Calculated properties

Crystal  Functional  Interlayer binding energy [meV/Å²]  d_int [Å]  Interface dipole Δ [eV]
phosphorene on ZrNI  r2SCAN+rVV10  16.87  3.663  0.117